{"compound": "K3Lu2As3", "space_group": "P21/m", "method": "r²SCAN+rVV10", "Bader volume averaged over K sites [Å^3]": 25.4, "Bader volume averaged over Lu sites [Å^3]": 18.1, "Bader volume averaged over As sites [Å^3]": 52.5}
{"compound": "Y3RuSi3", "space_group": "Pnma", "method": "r²SCAN", "Bader volume averaged over Y sites [Å^3]": 15.8, "Bader volume averaged over Ru sites [Å^3]": 23.7, "Bader volume averaged over Si sites [Å^3]": 22.9}
{"compound": "Ag2ZnF8", "space_group": "P21/c", "method": "r²SCAN", "Bader volume averaged over Ag sites [Å^3]": 14.2, "Bader volume averaged over Zn sites [Å^3]": 8.4, "Bader volume averaged over F sites [Å^3]": 13.8}
{"compound": "Ga₄Ag₂PdBa", "space_group": "#166", "method": "r²SCAN", "Bader volume averaged over Ba sites [Å^3]": 29.3, "Bader volume averaged over Pd sites [Å^3]": 18.2, "Bader volume averaged over Ag sites [Å^3]": 21.4, "Bader volume averaged over Ga sites [Å^3]": 18.9}